First-principles data

crystal  functional  remark  harmonic heat capacity (500 K) [J/(g K)]  harmonic heat capacity (600 K) [J/(g K)]
amorphous Ge5Te62Se33  r²SCAN+rVV10  a learned potential made the glass  0.227  0.228